DFT results

With DFT-r2SCAN, we obtain for tetragonal YMg2ZrAu4 [P4/mmm, no. 123] a ħω_p of 5.43 eV, a square root of the mean-square Fermi velocity of 6.51 ×10⁵ m/s, a ρλ of 11.6 ×10⁻¹⁶ Ω m², a smallest principal plasma frequency of 5.41 eV, a plasma frequency along the direction where it is highest of 5.44 eV and a resistivity–mean free path product along the best axis of 11.6 ×10⁻¹⁶ Ω m².